DFT results

HSE gives a C–Se defect pair (C_S–Se_S) in 2H-MoS₂ (remark: C_S–Se_S(-1) has its parts in two layers) a net spin magnetic moment ms at defect charge -1 of 1 μ_B.

r²SCAN predicts that LuAlSi₂ (space group #164) has a ΔEf of -0.41 eV/atom.

r2SCAN+rVV10 gives InSbS₂ (space group #166) a Drude plasma energy ħΩ_p of 4.38 eV, an rms electron group velocity at EF of 11.0 ×10⁵ m/s, a bulk resistivity × electron mean free path of 28.2 ×10⁻¹⁶ Ω m², a lowest Drude plasma frequency of 1.15 eV, an ωp,max of 5.30 eV and a resistivity–mean free path product along the best axis of 19.3 ×10⁻¹⁶ Ω m².

r²SCAN predicts that a (10-1) slab of MgHf₅N₆ (space group #12) (outermost layer MgHf₅N₆, subsurface MgHf₅N₆) has a mean in-plane tensile surface stress of 3.4 N/m.

HSE gives RbCoC₄O₄ (space group #82) (on the lattice of CsCoC4O4) a calculated E_gap of 4.96 eV.

rev-vdW-DF2 gives chalcopyrite MgSiAs2 (space group I-42d) (remark: doubtful: it includes the strain energy of another functional's geometry) a ΔEf of -0.30 eV/atom.

r²SCAN predicts that Hf₅CN₄ (space group #12) has a shortest interatomic distance of 2.231 angstrom.

HSE gives CsAgBiCl₆ (space group #5) a calculated Eg^dir of 1.66 eV and a calculated band gap including spin-orbit coupling of 1.59 eV.

r2SCAN+rVV10 gives cubic perovskite RbGeI₃ a Vzz(Rb) of 0.00 ×10²¹ V/m², a Vzz(Ge) of 0.00 ×10²¹ V/m², a Vzz(I) of 48.4 ×10²¹ V/m², an I quadrupolar asymmetry parameter ηQ of 0.00, an I NQCC (absolute value) of 806 MHz and a highest-frequency I NQR line of 242 MHz.

r²SCAN predicts that the (001) surface of Ba2TaNb4O9 (space group P4/mmm) has a surface energy γ of 1.13 J m-2.

r2SCAN+rVV10 predicts that K2AgCuCl4 (space group Imma) has a Vzz(Ag) of -14.9 ×10²¹ V/m², an Ag quadrupolar asymmetry parameter ηQ of 0.01, a Vzz(Cu) of -7.50 ×10²¹ V/m², a Cu quadrupolar asymmetry parameter ηQ of 0.07, a Cu NQCC (absolute value) of 39.9 MHz and a highest-frequency Cu NQR line of 20.0 MHz.

r²SCAN predicts that Y4FeAl (space group C2/m) has a D(EF) of 0.69 per eV per atom.

HSE06+SOC predicts that p-type carriers in CuPS₃ (space group #136) has a Seebeck coefficient α for a doping density of 1e+18/cm³ at 600 K of 745 μV/K, a Seebeck coefficient α for a doping density of 1e+19/cm³ at 600 K of 547 μV/K, a Seebeck coefficient α for a doping density of 1e+20/cm³ at 600 K of 350 μV/K and a Seebeck coefficient α for a doping density of 1e+21/cm³ at 600 K of 165 μV/K.

r²SCAN gives a (101) slab of Tb₂Rh₃Ga₅ (space group #72) a surface energy γ of 1.33 J m-2.

HSE gives Mo₃Cr (space group #71) (+2% biaxial strain in the (001) plane) a DOS within ~0.2 eV of EF of 0.454 states/eV per atom, an average electron speed at the Fermi level of 7.554 10⁵ m/s, a strain-induced change in total energy of 16.89 meV/atom and a direction-averaged in-plane stress σip (positive for tension) of 9.139 GPa.

When undoped ZnSe0.5Te0.5 (alloy, F-43m) is measured, the band gap is 2.3 eV. HSE predicts that As at the Te position (As_Te) (site 2 of 2) in Zn₂SeTe (space group #25) (8.33% As) has a calculated largest gap near EF of 1.471 eV and a calculated E_gap (HOMO-LUMO) of 0.000 eV.

r²SCAN gives Ni₂AuSn (space group #59) a lightness (L*) of 71, an a* (CIELAB colour) of 2, a CIELAB yellow-blue coordinate b* of -1 and a CIE 1976 a,b chroma of 2.

r²SCAN gives LaMn₂Al₁₀ (space group #63) a per-atom electron population of the occupied Al(3p) states of 2.2 and an occupied Al 3p band center relative to the Fermi level of -3.93 eV.

r2SCAN+U gives CaScCr₂O₈ (space group #119) a ΔEf of -2.50 eV/atom.

r²SCAN gives LaTeO₄F (space group #12) a F_vib(50 K) of 57 meV/atom, a F_vib(100 K) of 54 meV/atom, a F_vib(200 K) of 39 meV/atom, a F_vib(298 K) of 15 meV/atom, a F_vib(600 K) of -95 meV/atom and a F_vib(1000 K) of -296 meV/atom.

r²SCAN gives Cu₂MgSiSe₄ (space group #121) an average phonon frequency of the Cu atoms of 117 cm⁻¹, an average phonon frequency of the Mg atoms of 234 cm⁻¹, an average phonon frequency of the Si atoms of 352 cm⁻¹ and an average phonon frequency of the Se atoms of 157 cm⁻¹.

r²SCAN gives NiRuIr₂ (space group #123) a real part of the dielectric constant at a wavelength of 633 nm of -25 and an Im(ε) at 633 nm of 38.

r²SCAN predicts that Ca₂Ni₃ZnAs₄ (space group #115) has a Vzz(Ca) of 0.79 ×10²¹ V/m², a Ca quadrupolar asymmetry parameter ηQ of 0.56, a Ca NQCC (absolute value) of 0.780 MHz, a highest-frequency Ca NQR line of 0.162 MHz, a Vzz(Zn) of -0.22 ×10²¹ V/m² and a Zn quadrupolar asymmetry parameter ηQ of 0.00.

r²SCAN gives an IrZn gate electrode on HfSiO₄ (remark: a learned potential made the glass; this method failed a lab check: effective work function on HfO₂) an effective gate work function φm,eff of 4.258 eV.